Simulation summary

compound; space group; method; result
Pd2Sr6N; P21/c, monoclinic; r²SCAN; "resistivity times mean free path along worst axis 54.6 ×10⁻¹⁶ Ω m²; spin polarisation of current 4 %"
Ga2AgCa8; C2/m, monoclinic; r²SCAN; resistivity times mean free path along worst axis 62.1 ×10⁻¹⁶ Ω m²
Al2Au2Cu5; C2/m, monoclinic; r²SCAN; resistivity times mean free path along worst axis 16.1 ×10⁻¹⁶ Ω m²
VAs; I41md, tetragonal; r²SCAN; resistivity times mean free path along worst axis 192 ×10⁻¹⁶ Ω m²